First-principles data

Q: What does PET-MAD-S 1.6 (machine-learned potential) give for GaAlSb2 (P-4m2)?
A: The cell volume V (4 atoms) is 117.0 Å³ and the volume per atom is 29.24 Å³.

Q: What does PBEsol give for Pd3Si4 (C2/m, #12)?
A: The cell volume V is 216.5 Å³ and the number of atoms in the cell is 14.

Task: estimate the r²SCAN+rVV10 result for Ac3BiSc2S6 (Cmc21).
Answer: cell volume V (Z = 4) 1279 Å³

Q: What does r2SCAN give for Ti3TaNb4 (Immm, #71)?
A: The cell volume V (Z = 2) is 283.7 Å³ and the volume per atom is 17.73 Å³.

Q: What does PET-OMat-S (machine-learned potential) give for LaScCu2Ni2 (P-3m1, #164)?
A: The cell volume V is 105.0 Å³, the number of formula units Z is 1 and the volume per atom is 17.50 Å³.

Task: estimate the r2SCAN result for Ba7HfTi6O21 (R3).
Answer: cell volume V (hexagonal axes, 105 atoms) 1388 Å³

Q: What does PBE0 give for BaSr7Ga4Nb4O24 (P-43m)?
A: The cell volume V is 492.8 Å³ and the number of formula units Z is 1.

Task: estimate the vdW-DF-cx result for K4TeSe (P4/mmm, #123).
Answer: cell volume V 247.3 Å³ and number of formula units Z 1

Task: estimate the HSE06 result for Ta2RuPdSn2 (I-42d, #122).
Answer: cell volume V (Z = 4) 469.1 Å³

Task: estimate the rev-vdW-DF2 result for Ta2O5 (Cmmm).
Answer: cell volume V 192.2 Å³ and number of formula units Z 2

Task: estimate the PET-OMAD-S (machine-learned potential) result for Ti6CdSn (Pmm2, #25).
Answer: cell volume V 138.4 Å³ and number of formula units Z 1

Q: What does r2SCAN give for Hf2TiO6 (Pbcn, #60)?
A: The cell volume V is 411.8 Å³ and the number of atoms in the cell is 36.

Q: What does r²SCAN+rVV10 give for AlSnN (Pmn21)?
A: The cell volume V (Z = 10) is 469.8 Å³.

Q: What does TPSSh give for Rb2MgZnF6 (Fm-3m, #225)?
A: The cell volume V is 555.2 Å³ and the number of formula units Z is 4.

Task: estimate the PBEsol result for Cu6SbSn (P-6m2, #187).
Answer: cell volume V 112.1 Å³ and number of formula units Z 1

Q: What does rVV10 give for TaPtS3Se (P3m1, #156)?
A: The cell volume V is 123.9 Å³ and the number of atoms in the cell is 6.

Task: estimate the r2SCAN result for α-iron.
Answer: cell volume V (2 atoms) 23.45 Å³

Q: What does r2SCAN give for YSc2Si2 (I4/mmm, #139)?
A: The cell volume V is 212.4 Å³, the number of formula units Z is 2 and the volume per atom is 21.24 Å³.

Task: estimate the LDA result for Ba2Pt3AuSn4 (P-4m2).
Answer: cell volume V 235.2 Å³ and number of formula units Z 1

Q: What does r2SCAN give for YSc2AlN (P4/mmm)?
A: The cell volume V is 93.25 Å³ and the number of formula units Z is 1.

Task: estimate the r2SCAN result for Ba3ZnON2 (P4/mmm).
Answer: cell volume V (7 atoms) 154.6 Å³

Q: What does r2SCAN give for BaZr4N6 (P2/m, #10)?
A: The cell volume V (Z = 1) is 170.5 Å³ and the volume per atom is 15.50 Å³.

Q: What does r²SCAN+U give for SrAg2NiF6 (P21/c, #14)?
A: The cell volume V is 288.4 Å³, the number of formula units Z is 2 and the volume per atom is 14.42 Å³.

Q: What does PBEsol give for Lu2CoRu5B4 (Cmmm, #65)?
A: The cell volume V is 295.8 Å³, the number of formula units Z is 2 and the volume per atom is 12.32 Å³.